Calculated properties

Formula	Space group	Functional	μ_spin(Ni) [Bohr magnetons]	lab value
ilmenite NiTiO3	R-3	AM05	1.43	ordered moment = 2.25 μB (ilmenite, for Ni)